Calculated properties

CsAuCl2 [P63/mmc] | HSE06 | theoretical smallest direct band-gap energy E$_{g}$,dir 4.98 eV | theoretical fundamental gap including spin–orbit effects 4.73 eV | theoretical SOC-corrected minimum direct gap 4.73 eV
RbVOBr4 [C2] | HSE06 | theoretical smallest direct band-gap energy E$_{g}$,dir 1.97 eV | theoretical fundamental gap including spin–orbit effects 1.92 eV